DFT results

PET-OMat-S (machine-learned potential) gives monoclinic Sn2Sb2Se5 [#8] a conventional cell volume of 528.3 Å³ and a number of atoms in the cell of 18.

HSE06 predicts that cubic Fe2MnNi [#225] has a unit-cell volume (Z = 4) of 210.3 Å³.

r2SCAN+rVV10 gives orthorhombic Ba2TlN [#63] a conventional cell volume (16 atoms) of 472.0 Å³ and a volume per atom of 29.50 Å³.

r2SCAN predicts that monoclinic Mn5Fe2 [#15] has a volume of the conventional unit cell of 372.7 Å³, a number of formula units Z of 4 and a volume per atom of 13.31 Å³.

PET-MAD-S 1.6 (machine-learned potential) predicts that ScBiTe [P4/nmm] has a unit cell volume of 164.4 Å³, a number of atoms in the cell of 6 and a volume per atom of 27.40 Å³.

r2SCAN+rVV10 gives RbSmMgS3 [P21/m] a cell volume of 344.3 Å³, a number of atoms in the cell of 12 and a volume per atom of 28.69 Å³.

PBEsol predicts that hexagonal Nb4VC2N3 [#187] has a cell volume V of 104.6 Å³ and a number of atoms in the cell of 10.

PBEsol predicts that orthorhombic ordered W0.5Mo0.5N [#25] has a unit-cell volume of 39.95 Å³ and a number of atoms in the cell of 4.